Calculated properties

Task: estimate the r²SCAN result for a neutral Si-on-Sn antisite (next to 2 C) in Sn2Si5C6Ge in P1 (28-atom cell).
Answer: average outward displacement of the defect's nearest neighbors -0.214 Å and maximum displacement of a host atom from its unrelaxed position 0.222 Å

Q: What does r²SCAN give for a dilute Sb solute in δ-TaN in Fm-3m (remark: it replaces Ta; with a chemical potential of -0.6 eV for the replaced atom)?
A: The enthalpy of dissolution of the solute from its elemental form is 4.27 eV.

Q: What does PBEsol give for tetragonal Cr1 Fe5 Ga2 in I4/mmm, tetragonal?
A: The electronic density of states near the Fermi level (within about 0.2 eV) is 0.940 states/eV per atom, the spin polarization near EF is 22.57 %, the polycrystalline shear modulus in the Voigt-Reuss-Hill approximation is 94.24 GPa, the Young's modulus (Voigt–Reuss–Hill average) is 247.8 GPa, the elastic stiffness coefficient c11 is 387.8 GPa and the elastic stiffness coefficient c12 is 92.23 GPa.

Task: estimate the HISS result for Cd4SnSe5 in I4/mmm.
Answer: computed band gap 0.0 eV